DFT results

r2SCAN meta-GGA predicts that Sr₂Y₂CP₂ (space group #139) has a cell volume V (14 atoms) of 349.6 Å³.

r²SCAN+D3(BJ)-ATM+SOC gives SnPtS₄ (space group #10) a cell volume V (6 atoms) of 126.7 Å³ and a volume per atom of 21.12 Å³.